{"compound": "Co₄Ir₃Ni", "space_group": "C222", "method": "r²SCAN", "density of electronic states g(E) within roughly 0.2 eV on either side of the Fermi level [states/eV per atom]": 0.922, "spin polarisation in the vicinity of the Fermi level [%]": -29.53, "highest spin moment of any atom [μB]": 2.069}
{"compound": "Nb2W8Mo", "space_group": "C2/m", "system": "(001) surface, 13.7 Å film", "method": "HSE", "density of electronic states g(E) within roughly 0.2 eV on either side of the Fermi level [states/eV per atom]": 0.553}
{"compound": "RuSc₄", "space_group": "I4/m", "system": "lattice parameters set to Sc₄Co values", "method": "WC", "density of electronic states g(E) within roughly 0.2 eV on either side of the Fermi level [states/eV per atom]": 1.105}
{"compound": "Ca₃KSr₂", "space_group": "P4/mmm", "method": "MS-PBEl", "density of electronic states g(E) within roughly 0.2 eV on either side of the Fermi level [states/eV per atom]": 1.034}